First-principles data

At the hybrid DFT (HSE06) level, NaLiZn$_4$In$_2$Te$_8$ (space group P$\bar{4}$2m) shows a unit cell volume of 513.1 Å³ and a number of atoms in the cell of 16.

According to r2SCAN+U, CuCrTeO$_6$ (space group P2$_1$) has a unit cell volume (18 atoms) of 189.2 Å³ and a volume per atom of 10.51 Å³.

At the HSE06+D3(BJ) level, CB$_4$Cl$_6$O (space group R3m) shows a unit cell volume (hexagonal axes) of 779.5 Å³ and a number of atoms in the cell of 36.

At the HSE06+D3 level, Mg$_3$Sc$_2$Al$_8$Te$_8$S$_{10}$ (space group P$\bar{3}$m1) shows a unit cell volume (Z = 1) of 757.0 Å³.

According to PBE+D3(BJ), Cd$_2$SO (space group P$\bar{4}$m2) has a unit cell volume of 82.05 Å³ and a number of formula units Z of 1.

At the DFT (r2SCAN) level, BaSr3Ge2Se8 (space group Pm) shows a unit cell volume of 412.9 Å³ and a number of formula units Z of 1.

According to DFT-PBEsol, YZrN$_2$ (space group P4/mmm) has a unit cell volume of 51.52 Å³, a number of atoms in the cell of 4 and a volume per atom of 12.88 Å³.

At the DFT (r2SCAN) level, Lu$_5$CN$_4$ (space group I4/mmm) shows a unit cell volume (20 atoms) of 270.2 Å³.

At the MACE-MPA-0 (machine-learned potential) level, MgCdHg$_4$O$_6$ (space group P3m1) shows a unit cell volume of 207.4 Å³ and a number of formula units Z of 1.

At the SevenNet-0 (machine-learned potential) level, Ti3Co3GeSi2 (space group P-62m) shows a unit cell volume (Z = 1) of 119.8 Å³ and a volume per atom of 13.31 Å³.

At the DFT (r2SCAN) level, LaAlO3 (space group I4/mcm) shows a unit cell volume (20 atoms) of 218.0 Å³.

At the DFT-PBEsol level, In2AlSb3 (space group P3m1) shows a unit cell volume (Z = 1) of 196.6 Å³.

According to rev-vdW-DF2, PbMn$_2$GeO$_6$ (space group P4mm) has a unit cell volume (Z = 1) of 118.2 Å³.

According to DFT-PBE, Zn$_2$CoO$_4$ (space group Imma) has a unit cell volume of 291.5 Å³ and a number of formula units Z of 4.

At the SevenNet-l3i5 (machine-learned potential) level, Sb$_3$Se$_2$ (space group R$\bar{3}$m) shows a unit cell volume (hexagonal axes) of 431.6 Å³ and a number of atoms in the cell of 15.

At the r2SCAN+rVV10 level, NbSe$_2$ (space group Pm) shows a unit cell volume of 406.2 Å³ and a number of atoms in the cell of 15.

According to DFT-PBEsol, BaPbSn$_2$O$_6$ (space group Pmm2) has a unit cell volume of 139.6 Å³ and a number of atoms in the cell of 10.

At the vdW-DF-cx level, hP12-WB$_2$ shows a unit cell volume (Z = 4) of 109.8 Å³ and a volume per atom of 9.150 Å³.

At the BLYP level, Ni$_3$SnN (space group Pm$\bar{3}$m) shows a unit cell volume (Z = 1) of 63.17 Å³ and a volume per atom of 12.63 Å³.

According to PET-OMAD-S (machine-learned potential), VW$_4$C$_3$ (space group I4/mcm) has a unit cell volume (Z = 4) of 357.2 Å³.

At the DFT (r2SCAN) level, ZnAlGaSeTe$_3$ (space group P1) shows a unit cell volume of 203.8 Å³ and a number of formula units Z of 1.

At the DFT (r2SCAN) level, SrSn$_4$ (space group Cmcm) shows a unit cell volume of 579.8 Å³, a number of formula units Z of 4 and a volume per atom of 28.99 Å³.

According to TPSS, CaZrZnGa (space group F$\bar{4}$3m) has a unit cell volume (16 atoms) of 326.1 Å³.

At the optB88-vdW level, Sb2SeTe2 (space group C2/m) shows a unit cell volume (Z = 2) of 327.1 Å³ and a volume per atom of 32.71 Å³.

At the DFT (r2SCAN) level, Cs6NpO6 (space group R-3) shows a unit cell volume (hexagonal axes, Z = 3) of 973.8 Å³.

According to DFT (r2SCAN), MnTcO4 (space group Cmmm) has a unit cell volume of 121.1 Å³, a number of atoms in the cell of 12 and a volume per atom of 10.09 Å³.

At the SevenNet-0+D3(BJ) (machine-learned potential) level, H$_3$OCl (space group R3m) shows a unit cell volume (hexagonal axes) of 173.9 Å³ and a number of atoms in the cell of 15.

According to DFT (LDA), RhAsS (space group P2$_1$3) has a unit cell volume of 188.1 Å³ and a number of atoms in the cell of 12.

At the PET-OMat-S (machine-learned potential) level, CdHgZnS3 (space group P3m1) shows a unit cell volume (6 atoms) of 146.1 Å³.

According to PET-OMat-S (machine-learned potential), CaZn$_5$ (space group P6/mmm) has a unit cell volume of 107.3 Å³ and a number of atoms in the cell of 6.

According to DFT-PBEsol, BaAg$_4$Sb$_2$ (space group Cmmm) has a unit cell volume of 332.6 Å³ and a number of atoms in the cell of 14.

At the DFT (r2SCAN) level, La5Sn3 (space group P63/mcm) shows a unit cell volume (Z = 2) of 556.3 Å³.